Within r2SCAN+rVV10, Cu₃VS₄(110) with a Zn₂V₂O₇(021) overlayer is found to have an interfacial work of separation of 0.668 J/m2, a shortest interatomic distance across the interface of 1.85 Å and an interface dipole barrier of 1.05 eV.

Within r2SCAN+rVV10, BaCu₂O₂(001) with a Ba₂NF(101̄4) overlayer is found to have an interfacial work of separation of 1.46 J/m2, a shortest interatomic distance across the interface of 1.87 Å and an interface dipole barrier of -0.53 eV.

Within r2SCAN+rVV10, hexagonal ZnS(101̄0) [4H polytype] with a SrHg(100) overlayer (remark: this method failed a lab check: work of separation) is found to have an interfacial work of separation of 1.36 J/m2.

LiZnP(110) with a ZrTe₂(0001) overlayer was studied in r2SCAN+rVV10 (remark: this method failed a lab check: work of separation), where its interfacial work of separation equals 0.33 J/m2.

Within r2SCAN+rVV10, ZrS₃(001) with a HfS₂(0001) overlayer is found to have an interfacial work of separation of 0.267 J/m2, a shortest interatomic distance across the interface of 3.42 Å and an interface dipole barrier of 0.0851 eV.

bcc W(110) with a K(110) overlayer, fit 2 was studied in r2SCAN+rVV10, where its interfacial work of separation equals 1.08 J/m2, its shortest interatomic distance across the interface equals 3.35 Å and its contact potential difference V_CPD equals -2.62 eV.

Fm-3m Ca(100) on P4/mmm CoPt(001) was studied in r2SCAN+rVV10, where its interfacial work of separation equals 3.29 J/m2, its shortest interatomic distance across the interface equals 2.92 Å and its contact potential difference V_CPD equals -2.43 eV.

Within r2SCAN+rVV10, Ba₂NF(101̄4) with a RuAl(110) overlayer (remark: this method failed a lab check: work of separation) is found to have an interfacial work of separation of 1.57 J/m2.

tetragonal ZrO₂(001) with a V₃Sb(100) overlayer was studied in r2SCAN+rVV10 (remark: this method failed a lab check: work of separation), where its interfacial work of separation equals 2.22 J/m2.

Within r2SCAN+rVV10, Cmcm Fe3Al2Si4(001) on Im-3m W(110) is found to have an interfacial work of separation of 4.67 J/m2, a shortest interatomic distance across the interface of 2.42 Å and a contact potential difference V_CPD of -0.340 eV.

Within r2SCAN+rVV10, Hf₂N₂S(011̄1) with a GdAlO₃(100) overlayer, fit 2 is found to have an interfacial work of separation of 1.35 J/m2, a shortest interatomic distance across the interface of 2.16 Å and an interface dipole barrier of -0.759 eV.

Within r2SCAN+rVV10, Be(0001) on Zr-ended Zr2SnC(0001) (211 MAX structure) (remark: this method failed its lab check) is found to have an interfacial work of separation of 4.00 J/m2, an adhesion energy Wad (capped at twice the metal's surface energy) of 3.99 J/m2 and an angle of contact of 0 deg.